{"compound": "tetragonal GeSi₂", "space_group": "I4₁/amd", "method": "LDA", "volume of the conventional unit cell [Å³]": 246.3, "number of atoms in the cell": 12, "volume per atom [Å³]": 20.52}
{"compound": "TaRh6Pt5", "space_group": "Cmmm", "method": "MACE-MPA-0 (machine-learned potential)", "volume of the conventional unit cell [Å³]": 360.0, "number of atoms in the cell": 24}